compound & symmetry & method & result \\
\hline
Na$_{6}$AsPO$_{8}$ & P23 & GGA-PBEsol & cell volume 215.6 Å³; number of formula units Z 1 \\
moganite (silica) & C2/c & r²SCAN & volume of the unit cell 455.0 Å³; number of atoms in the cell 36 \\
LaCuGa & Pnma & GGA-PBEsol & cell volume (Z = 4) 239.6 Å³ \\
AlSeCl$_{7}$ & P1 & r2SCAN+D3(BJ) & unit cell volume 483.5 Å³; number of formula units Z 2 \\
antiperovskite Fe$_{3}$GaC & - & GGA-PBEsol & cell volume V 51.44 Å³; number of atoms in the cell 5 \\
CaMg4Au2 & P42/mnm & GGA-PBEsol & volume of the unit cell 303.4 Å³; number of formula units Z 2 \\
Mo$_{2}$NiP & P2$_{1}$/m & r²SCAN & unit cell volume 107.4 Å³; number of atoms in the cell 8 \\
Na$_{3}$Li$_{3}$CdBr$_{8}$ & C2/m & SevenNet-l3i5+D3(BJ) (machine-learned potential) & unit cell volume 731.2 Å³; number of formula units Z 2; volume per atom 24.37 Å³ \\
LaFe3Ga2 & P6/mmm & r²SCAN & unit cell volume 297.0 Å³; number of formula units Z 3 \\
ordered W$_{0.5}$Mo$_{0.5}$Se$_{2}$ & Pmmn & PBE+D3(BJ) & unit cell volume (12 atoms) 237.6 Å³ \\
orthorhombic PbBi$_{2}$Ta$_{2}$O$_{9}$ & - & r²SCAN & volume of the unit cell 783.4 Å³; number of formula units Z 4 \\
Y5PtSe4 & I4/mmm & r²SCAN & unit cell volume (Z = 2) 484.0 Å³; volume per atom 24.20 Å³ \\
CsCa$_{4}$P$_{2}$As & P4/mmm & r²SCAN & volume of the conventional unit cell (8 atoms) 281.0 Å³; volume per atom 35.13 Å³ \\
SrNi4As2 & P42/mnm & r2SCAN+rVV10 & volume of the conventional unit cell 203.7 Å³; number of formula units Z 2; volume per atom 14.55 Å³ \\
HoPt$_{2}$ & Fd$\bar{3}$m & vdW-DF2 & unit cell volume 491.5 Å³; number of formula units Z 8 \\
YP$_{5}$O$_{14}$ (yttrium pentaphosphate) & Pnma & r²SCAN & cell volume 999.2 Å³; number of atoms in the cell 80 \\